Computed values

We ran DFT-r2SCAN on double perovskite Sr$_2$LaBiO$_6$ and found that its cell volume is 317.8 Å³ and its number of formula units Z is 2.